Computed values

- TaWSi4 (space group C2/m): MACE-MPA-0 (machine-learned potential) unit-cell volume 167.5 Å³, number of formula units Z 2
- monoclinic CuMnGaS₃ (space group Cm): r²SCAN unit-cell volume (Z = 2) 234.1 Å³
- rhombohedral In₂Ga₅PBi₆ (space group R3m): r²SCAN unit-cell volume (hexagonal axes) 1347 Å³, number of atoms in the cell 42
- orthorhombic dicalcium stannate (space group Pbam): r²SCAN unit-cell volume 182.3 Å³, number of formula units Z 2, volume per atom 13.02 Å³
- hexagonal LiTmSn (space group P6₃mc): r²SCAN unit-cell volume 533.8 Å³, number of atoms in the cell 24
- monoclinic NiPtGeSi (space group Pm): GGA-PBE unit-cell volume 117.5 Å³, number of formula units Z 2
- monoclinic NaBiO₂ (space group C2/m): GGA-PBE unit-cell volume 289.2 Å³, number of atoms in the cell 16, volume per atom 18.07 Å³
- monoclinic Na₂Cu₂PoO₆ (space group C2/m): r²SCAN unit-cell volume 288.2 Å³, number of atoms in the cell 22
- rocksalt common salt: CHGNet 0.3.0 (machine-learned potential) unit-cell volume (8 atoms) 184.8 Å³
- monoclinic Ta₃Nb₂In (space group C2/m): r²SCAN unit-cell volume (Z = 4) 445.9 Å³
- spinel trihafnium tetranitride: r²SCAN unit-cell volume (Z = 8) 739.3 Å³
- cubic Mg₂RuGa (space group Fm-3m): r²SCAN unit-cell volume 251.8 Å³, number of formula units Z 4
- Cd2HgTe3 (space group Cmc21): Stillinger-Weber (force field) unit-cell volume 813.2 Å³, number of formula units Z 4
- Fe6Co5Pt (space group Pmmm): GGA-PBEsol unit-cell volume 137.0 Å³, number of formula units Z 1, volume per atom 11.42 Å³
- monoclinic Cu₂PdSn (space group P2₁/m): GGA-PBEsol unit-cell volume (8 atoms) 115.8 Å³
- cubic K₃Li (space group Fm-3m): GGA-PBEsol (remark: doubtful) unit-cell volume 892.1 Å³, number of formula units Z 4
- tetragonal Hf₉AlSi₄ (space group I4/mcm): r²SCAN unit-cell volume 1049 Å³, number of atoms in the cell 56
- Zr4WMn5 (space group P4/mmm): GGA-PBEsol unit-cell volume 149.8 Å³, number of formula units Z 1, volume per atom 14.98 Å³
- AgSn (space group Pm-3m): r²SCAN unit-cell volume 44.17 Å³, number of formula units Z 1, volume per atom 22.08 Å³
- ottemannite ditin trisulfide (space group Pnma): PET-OMat-S (machine-learned potential) unit-cell volume 508.5 Å³, number of atoms in the cell 20, volume per atom 25.42 Å³
- ilmenite cadmium metatitanate: PET-OMAD-S (machine-learned potential) unit-cell volume (hexagonal axes, Z = 6) 351.8 Å³
- tetragonal Y₅Cd₄Al (space group P4/mmm): r²SCAN unit-cell volume 255.6 Å³, number of atoms in the cell 10, volume per atom 25.56 Å³
- orthorhombic La₃Co₄P₄ (space group Immm): r²SCAN unit-cell volume (Z = 2) 376.4 Å³
- Mn2Fe3Al4 (space group P-3m1): GGA-PBEsol unit-cell volume 106.5 Å³, number of formula units Z 1